* MnAlF₅ (Immm, no. 71): r2SCAN+U calculated Eg 4.85 eV